DFT results

r2SCAN meta-GGA gives hexagonal Y6MnSn2 (P-62m, #189) a log moment slope with log volume of 0.29 and a hydrostatic bulk modulus of 55.4 GPa.
r2SCAN meta-GGA predicts that Rh2CrSi (I4/mmm) has a log moment slope with log volume of 1.01 and a hydrostatic bulk modulus of 232 GPa.
r2SCAN meta-GGA gives hexagonal TbCo6Ge6 (P6/mmm, #191) (remark: 4f moments left out) a log moment slope with log volume of 7.69 and a hydrostatic bulk modulus of 142 GPa.
r2SCAN meta-GGA gives monoclinic LaCoRhGa2 (P2_1/m, #11) a log moment slope with log volume of 3.54 and a hydrostatic bulk modulus of 94.6 GPa.
r2SCAN meta-GGA predicts that Ni4Au3 (I4/mmm) has a log moment slope with log volume of 1.34 and a hydrostatic bulk modulus of 171 GPa.
r2SCAN meta-GGA predicts that hexagonal HfMn6Si6 (P6/mmm, #191) has a log moment slope with log volume of 1.12 and a hydrostatic bulk modulus of 176 GPa.
r2SCAN+rVV10 gives rhombohedral Cs3CaCe3S8 (R-3m, #166) a log moment slope with log volume of 0.42 and a hydrostatic bulk modulus of 37.0 GPa.
r2SCAN meta-GGA gives tetragonal WMn2Pt9 (P4/mmm, #123) a log moment slope with log volume of 0.29 and a hydrostatic bulk modulus of 244 GPa.
r2SCAN meta-GGA predicts that tetragonal CrCoRh2 (I4/mmm, #139) has a log moment slope with log volume of 1.18 and a hydrostatic bulk modulus of 192 GPa.
r2SCAN meta-GGA predicts that rhombohedral Mo2Cr3Fe (R-3m, #166) has a log moment slope with log volume of 2.19 and a hydrostatic bulk modulus of 247 GPa.
r2SCAN meta-GGA gives cubic AgCr4SnSe8 (F-43m, #216) a log moment slope with log volume of 0.52 and a hydrostatic bulk modulus of 67.5 GPa.
r2SCAN meta-GGA gives cuprokalininite (copper thiochromite) a log moment slope with log volume of 0.61 and a hydrostatic bulk modulus of 97.5 GPa.
r2SCAN meta-GGA predicts that La2Ni3IrAs4 (P-4m2) has a log moment slope with log volume of 1.24 and a hydrostatic bulk modulus of 130 GPa.
r2SCAN meta-GGA gives tetragonal Y3Ir2Pd (P4/mmm, #123) a log moment slope with log volume of 2.79 and a hydrostatic bulk modulus of 120 GPa.
r2SCAN meta-GGA gives orthorhombic NiPd3 (Pnnm, #58) a log moment slope with log volume of 0.08 and a hydrostatic bulk modulus of 178 GPa.
r2SCAN meta-GGA gives orthorhombic VW2MnB4 (Pmm2, #25) a log moment slope with log volume of 1.60 and a hydrostatic bulk modulus of 300 GPa.